Within DFT-r2SCAN, rhombohedral In3AlO6 [R3] is found to have a volume of the unit cell (hexagonal axes) of 345.6 Å³ and a number of formula units Z of 3.